| compound | space group | system | method | result |
|---|---|---|---|---|
| GaYCs₂Br₆ | P2₁/c | - | r²SCAN+rVV10 | number of 4p electrons per bromine atom in filled states 5.5; band center ε_4p − E_VBM of occupied Br states -2.16 eV |
| Ti4MnRu3 | P4/mmm | - | r²SCAN with spin–orbit coupling | spin magnetization 0.11 T |
| Hf3Te2 | I4/mmm | - | r²SCAN+rVV10 | ΔHf -0.71 eV per atom |
| PdAgSbS₃ | P2₁2₁2₁ | Sb-121 Moessbauer spectrometry | r2SCAN | isomer shift at Sb nuclei (InSb standard) -4.63 mm/s; Sb Mössbauer quadrupole coupling constant e²qQ 12.29 mm/s; main component Vzz of the EFG tensor at Sb -28.0 ×10²¹ V/m²; ηQ(Sb) 0.45 |